DFT results

r2SCAN meta-GGA gives ordered Pd$_{7}$In$_{0.5}$Ga$_{0.5}$ [P4/mmm] a distance to the convex hull of 17 meV per atom, a cohesive energy per atom of 4.16 eV atom⁻¹, a density of states at the Fermi energy of 1.03 per eV per atom, an unrenormalised electronic heat capacity coefficient of 19.36 mJ/(mol K²) and a ρ of 11.51 g/cm3.
r2SCAN+rVV10 gives ZrSnBi [P4/nmm] a distance to the convex hull of 0.0 meV per atom, a cohesive energy per atom of 4.45 eV atom⁻¹, a density of states at the Fermi energy of 0.39 per eV per atom, an unrenormalised electronic heat capacity coefficient of 2.76 mJ/(mol K²), a ρ of 9.37 g/cm3 and a formation enthalpy with spin-orbit coupling of -0.446 eV atom⁻¹.
r2SCAN meta-GGA gives As$_{2}$CaLi$_{4}$P$_{2}$Yb$_{2}$ [Immm] a distance to the convex hull of 46 meV per atom, a cohesive energy per atom of 3.39 eV atom⁻¹, a density of states at the Fermi energy of 0.54 per eV per atom, an unrenormalised electronic heat capacity coefficient of 14.1 mJ/(mol K²), a ρ of 5.21 g/cm3 and a formation enthalpy with spin-orbit coupling of -1.119 eV atom⁻¹.
PBEsol+DMFT gives BaRh2GaAs [I4mm] a coefficient of the T-linear term in the electronic heat capacity of 3.565 mJ/(mol K²).
a learned potential, harmonic, on a structure that the potential relaxed and DFT didn't predicts that La$_{2}$Lu$_{5}$Pd$_{4}$ [I4/mmm] (element: La) has a first phononic band gap edge ratio from a machine-learned interatomic potential (upper/lower, 1 when there is no gap) of 1, an E$_{ZP}$ (ML potential) of 15.6 meV per atom, a vibrational entropy at 298 K from a machine-learning potential of 539 J/(mol K) and a MLIP-predicted mean lanthanum phonon frequency of 62 1/cm.
r2SCAN meta-GGA gives GaMn$_{4}$V$_{5}$ [P4/mmm] a distance to the convex hull of 48 meV per atom, a cohesive energy per atom of 4.12 eV atom⁻¹, a density of states at the Fermi energy of 0.73 per eV per atom, an unrenormalised electronic heat capacity coefficient of 17.1 mJ/(mol K²) and a ρ of 6.62 g/cm3.
r2SCAN meta-GGA predicts that Co$_{8}$VY$_{3}$ [R3m] has a distance to the convex hull of 85 meV per atom, a cohesive energy per atom of 4.63 eV atom⁻¹, a density of states at the Fermi energy of 0.91 per eV per atom, an unrenormalised electronic heat capacity coefficient of 25.7 mJ/(mol K²) and a ρ of 7.30 g/cm3.
PET-OMat, harmonic, at constant volume, on a structure that the potential relaxed and DFT didn't gives La$_{3}$Si$_{5}$Y$_{2}$ [C2/m] a harmonic phonon heat capacity at 298 K calculated with a machine-learned potential of 232 J/(mol K).
PBEsol+DMFT predicts that Fe$_{4}$Ga$_{4}$Y$_{3}$(001) [I$\bar{4}$3m] (film thickness 3.6 Å) has a coefficient of the T-linear term in the electronic heat capacity of 385.1 mJ/(mol K²).
r2SCAN meta-GGA predicts that Ir$_{3}$NiRu$_{2}$ [C2/m] has a distance to the convex hull of 52 meV per atom, a cohesive energy per atom of 6.43 eV atom⁻¹, a density of states at the Fermi energy of 0.87 per eV per atom, an unrenormalised electronic heat capacity coefficient of 12.30 mJ/(mol K²), a ρ of 17.24 g/cm3 and a formation enthalpy with spin-orbit coupling of 0.001 eV atom⁻¹.
DFT-LDA gives antifluorite potassium sulphide (K2S) a lowest Γ-point phonon frequency excluding acoustic modes (imaginary reported as negative) of 133.7 1/cm, a linear CTE α$_{avg}$ (300 K) of 22.94 ppm/°C, a Grüneisen constant γ at 300 K of 1.268, a molar heat capacity at constant pressure and 300 K of 73.92 J/(mol K) and a standard entropy at 298.15 K of 114.36 J/(mol K). In the lab, K2S (Fm-3m) shows a heat capacity of 74.7 J/(mol K) (298 K).
r2SCAN meta-GGA gives Cu$_{3}$STe$_{3}$V [R3m] an entropy of lattice vibrations at 50 K of 39.2 J/(mol K), an entropy of lattice vibrations at 100 K of 106.4 J/(mol K), an entropy of lattice vibrations at 200 K of 212.0 J/(mol K), an entropy of lattice vibrations at 298 K of 284.0 J/(mol K), an entropy of lattice vibrations at 600 K of 418.4 J/(mol K) and an entropy of lattice vibrations at 1000 K of 519.2 J/(mol K).
PBEsol+DMFT predicts that YCrRh6 [P4/mmm] has a coefficient of the T-linear term in the electronic heat capacity of 21.952 mJ/(mol K²).
r2SCAN meta-GGA predicts that C$_{2}$Nb$_{5}$ [C2/c] has a distance to the convex hull of 89 meV per atom, a cohesive energy per atom of 7.19 eV atom⁻¹, a density of states at the Fermi energy of 0.55 per eV per atom, an unrenormalised electronic heat capacity coefficient of 9.10 mJ/(mol K²) and a ρ of 7.83 g/cm3.
r2SCAN meta-GGA gives Fe$_{12}$GaSi$_{3}$ [R$\bar{3}$m] a distance to the convex hull of 33 meV per atom, a cohesive energy per atom of 4.71 eV atom⁻¹, a density of states at the Fermi energy of 0.71 per eV per atom, an unrenormalised electronic heat capacity coefficient of 26.9 mJ/(mol K²) and a ρ of 7.52 g/cm3.
r2SCAN meta-GGA gives As$_{2}$CaNi [I4/mmm] a distance to the convex hull of 49 meV per atom, a cohesive energy per atom of 3.87 eV atom⁻¹, a density of states at the Fermi energy of 0.50 per eV per atom, an unrenormalised electronic heat capacity coefficient of 4.68 mJ/(mol K²) and a ρ of 5.38 g/cm3.